First-principles data

Within r2SCAN+rVV10, wurtzite MgS [P63mc] is found to have a net moment per formula unit of 0.00 μB.

Within DFT (r2SCAN), tetragonal NbMnO4 [I4_1md, tetragonal] is found to have a net moment per formula unit of 4.00 μB.

Within DFT (r2SCAN), hexagonal Pd6ZrSc [P6_3/mmc, hexagonal] is found to have a net moment per formula unit of 0.00 μB.

cubic IrReTi2 [Fm-3m, cubic] was studied in DFT (r2SCAN), where its net moment per formula unit equals 0.00 μB.